At the r²SCAN shifted to the HSE06 gap level, brannerite-type CuV2O6 (space group C2/m, monoclinic) shows an onset of direct absorption at 1 per μm of 3.46 eV, a calculated onset above band gap of 0.19 eV, an onset of direct absorption at 10 per μm of 3.83 eV, a direct absorption at 589 nm of 0.00 per μm and an efficiency of an ideal solar cell 0.5 μm thick by direct absorption of 1.4 %. According to r²SCAN+U shifted to the HSE06 gap, monoclinic Mn2(SO4)3 (space group P2_1/c, monoclinic) has an onset of direct absorption at 1 per μm of 2.84 eV, a calculated onset above band gap of 0.08 eV, an onset of direct absorption at 10 per μm of 3.03 eV, a direct absorption at 589 nm of 0.00 per μm and an efficiency of an ideal solar cell 0.5 μm thick by direct absorption of 6.5 %. According to r²SCAN+U+rVV10 shifted to the HSE06 gap, tetragonal Ca3Fe2O5Cl2 (space group I4/mmm, tetragonal) has an onset of direct absorption at 1 per μm of 3.86 eV, a calculated onset above band gap of 0.18 eV, an onset of direct absorption at 10 per μm of 4.02 eV, a direct absorption at 589 nm of 0.00 per μm and an efficiency of an ideal solar cell 0.5 μm thick by direct absorption of 0.2 %. According to r²SCAN+rVV10 shifted to the HSE06 gap, monoclinic MgGa2Br4 (space group C2/m, monoclinic) has an onset of direct absorption at 1 per μm of 3.43 eV, a calculated onset above band gap of 0.18 eV, an onset of direct absorption at 10 per μm of 3.49 eV, a direct absorption at 589 nm of 0.00 per μm and an efficiency of an ideal solar cell 0.5 μm thick by direct absorption of 1.5 %. According to r²SCAN+U shifted to the HSE06 gap, tetragonal LiUCl4 (space group I4_1/a, tetragonal) has an onset of direct absorption at 1 per μm of 3.50 eV, a calculated onset above band gap of 0.09 eV, an onset of direct absorption at 10 per μm of 3.99 eV, a direct absorption at 589 nm of 0.00 per μm and an efficiency of an ideal solar cell 0.5 μm thick by direct absorption of 1.2 %. At the r²SCAN shifted to the HSE06 gap+SOC level, orthorhombic FrRb3I4 (space group Cmmm, orthorhombic) shows an onset of direct absorption at 1 per μm of 4.49 eV, a calculated onset above band gap of 0.04 eV, an onset of direct absorption at 10 per μm of 5.39 eV, a direct absorption at 589 nm of 0.00 per μm and an efficiency of an ideal solar cell 0.5 μm thick by direct absorption of 0.0 %. At the r²SCAN shifted to the HSE06 gap level, rhombohedral CsTl(SO4)2 (space group R-3, rhombohedral) shows an onset of direct absorption at 1 per μm of 4.50 eV, a calculated onset above band gap of 0.19 eV, an onset of direct absorption at 10 per μm of 4.67 eV, a direct absorption at 589 nm of 0.00 per μm and an efficiency of an ideal solar cell 0.5 μm thick by direct absorption of 0.0 %. At the r²SCAN+U+rVV10 shifted to the HSE06 gap level, VBrCl2 (space group P-1) shows an onset of direct absorption at 1 per μm of 2.89 eV, a calculated onset above band gap of 0.08 eV, an onset of direct absorption at 10 per μm of 3.49 eV, a direct absorption at 589 nm of 0.00 per μm and an efficiency of an ideal solar cell 0.5 μm thick by direct absorption of 5.3 %. According to r²SCAN shifted to the HSE06 gap, trigonal Cs3PmV2O8 (space group P-3m1, trigonal) (remark: 4f levels left out) has an onset of direct absorption at 1 per μm of 5.04 eV, a calculated onset above band gap of 0.11 eV, an onset of direct absorption at 10 per μm of 5.31 eV, a direct absorption at 589 nm of 0.00 per μm and an efficiency of an ideal solar cell 0.5 μm thick by direct absorption of 0.0 %. At the r²SCAN+rVV10 shifted to the HSE06 gap level, rhombohedral RbTlGa2Br8 (space group R-3, rhombohedral) shows an onset of direct absorption at 1 per μm of 4.59 eV, a calculated onset above band gap of 0.23 eV, an onset of direct absorption at 10 per μm of 4.98 eV, a direct absorption at 589 nm of 0.00 per μm and an efficiency of an ideal solar cell 0.5 μm thick by direct absorption of 0.0 %. At the r²SCAN+rVV10 shifted to the HSE06 gap level, trigonal Rb2LiGaCl6 (space group P-3m1, trigonal) shows an onset of direct absorption at 1 per μm of 5.13 eV, a calculated onset above band gap of 0.39 eV, an onset of direct absorption at 10 per μm of 5.65 eV, a direct absorption at 589 nm of 0.00 per μm and an efficiency of an ideal solar cell 0.5 μm thick by direct absorption of 0.0 %. According to r²SCAN+rVV10 shifted to the HSE06 gap, CsAg2Cl3 (space group Immm) has an onset of direct absorption at 1 per μm of 3.80 eV, a calculated onset above band gap of 0.78 eV, an onset of direct absorption at 10 per μm of 5.13 eV, a direct absorption at 589 nm of 0.00 per μm and an efficiency of an ideal solar cell 0.5 μm thick by direct absorption of 0.2 %. According to r²SCAN+rVV10 shifted to the HSE06 gap, monoclinic C8H9NS (space group P2_1/c, monoclinic) has an onset of direct absorption at 1 per μm of 4.11 eV, a calculated onset above band gap of 0.05 eV, an onset of direct absorption at 10 per μm of 4.30 eV, a direct absorption at 589 nm of 0.00 per μm and an efficiency of an ideal solar cell 0.5 μm thick by direct absorption of 0.0 %. According to r²SCAN+rVV10 shifted to the HSE06 gap, orthorhombic LaGd3O4Br4 (space group Amm2, orthorhombic) has an onset of direct absorption at 1 per μm of 5.74 eV, a calculated onset above band gap of 0.19 eV, an onset of direct absorption at 10 per μm of 6.03 eV, a direct absorption at 589 nm of 0.00 per μm and an efficiency of an ideal solar cell 0.5 μm thick by direct absorption of 0.0 %. According to r²SCAN+U shifted to the HSE06 gap, rhombohedral NiMnCr2O6 (space group R3, rhombohedral) has an onset of direct absorption at 1 per μm of 2.99 eV, a calculated onset above band gap of 0.04 eV, an onset of direct absorption at 10 per μm of 3.08 eV, a direct absorption at 589 nm of 0.00 per μm and an efficiency of an ideal solar cell 0.5 μm thick by direct absorption of 4.6 %. According to r²SCAN shifted to the HSE06 gap, orthorhombic Li2MgGeO4 (space group Pmn2_1, orthorhombic) has an onset of direct absorption at 1 per μm of 5.88 eV, a calculated onset above band gap of 0.03 eV, an onset of direct absorption at 10 per μm of 6.36 eV, a direct absorption at 589 nm of 0.00 per μm and an efficiency of an ideal solar cell 0.5 μm thick by direct absorption of 0.0 %. According to r²SCAN shifted to the HSE06 gap, Li2WO3(TeO3) (space group P21/c) has an onset of direct absorption at 1 per μm of 4.98 eV, a calculated onset above band gap of 0.06 eV, an onset of direct absorption at 10 per μm of 5.20 eV, a direct absorption at 589 nm of 0.00 per μm and an efficiency of an ideal solar cell 0.5 μm thick by direct absorption of 0.0 %. According to r²SCAN+rVV10 shifted to the HSE06 gap, CsAsCl4 (space group P21) has an onset of direct absorption at 1 per μm of 3.74 eV, a calculated onset above band gap of 0.01 eV, an onset of direct absorption at 10 per μm of 3.74 eV, a direct absorption at 589 nm of 0.00 per μm and an efficiency of an ideal solar cell 0.5 μm thick by direct absorption of 0.4 %. According to r²SCAN shifted to the HSE06 gap, K2SnO2 (space group P212121) has an onset of direct absorption at 1 per μm of 3.17 eV, a calculated onset above band gap of 0.00 eV, an onset of direct absorption at 10 per μm of 3.44 eV, a direct absorption at 589 nm of 0.00 per μm and an efficiency of an ideal solar cell 0.5 μm thick by direct absorption of 2.9 %. According to r²SCAN shifted to the HSE06 gap, monoclinic RbAl2F7 (space group P2/m, monoclinic) has an onset of direct absorption at 1 per μm of 9.60 eV, a calculated onset above band gap of 0.38 eV, an onset of direct absorption at 10 per μm of 10.72 eV, a direct absorption at 589 nm of 0.00 per μm and an efficiency of an ideal solar cell 0.5 μm thick by direct absorption of 0.0 %. According to r²SCAN+rVV10 shifted to the HSE06 gap, monoclinic KMo2O2F9 (space group P2/c, monoclinic) has an onset of direct absorption at 1 per μm of 5.47 eV, a calculated onset above band gap of 0.09 eV, an onset of direct absorption at 10 per μm of 6.27 eV, a direct absorption at 589 nm of 0.00 per μm and an efficiency of an ideal solar cell 0.5 μm thick by direct absorption of 0.0 %. According to r²SCAN+rVV10 shifted to the HSE06 gap, triclinic C17H15IO2S (space group P-1, triclinic) has an onset of direct absorption at 1 per μm of 3.60 eV, a calculated onset above band gap of 0.10 eV, an onset of direct absorption at 10 per μm of 3.60 eV, a direct absorption at 589 nm of 0.00 per μm and an efficiency of an ideal solar cell 0.5 μm thick by direct absorption of 0.9 %. According to r²SCAN+U shifted to the HSE06 gap, monoclinic Cr3Am(BO3)4 (space group C2, monoclinic) has an onset of direct absorption at 1 per μm of 3.34 eV, a calculated onset above band gap of 0.00 eV, an onset of direct absorption at 10 per μm of 5.97 eV, a direct absorption at 589 nm of 0.00 per μm and an efficiency of an ideal solar cell 0.5 μm thick by direct absorption of 1.5 %. At the r²SCAN+U+rVV10 shifted to the HSE06 gap level, PbMn5Br12 (space group C2/m) shows an onset of direct absorption at 1 per μm of 4.52 eV, a calculated onset above band gap of 0.47 eV, an onset of direct absorption at 10 per μm of 5.00 eV, a direct absorption at 589 nm of 0.00 per μm and an efficiency of an ideal solar cell 0.5 μm thick by direct absorption of 0.0 %.